1. K5(PO4)F2 (Amm2): HSE06 theoretical minimum direct band gap 5.38 eV, bandgap calculated with spin–orbit coupling (SOC) 5.37 eV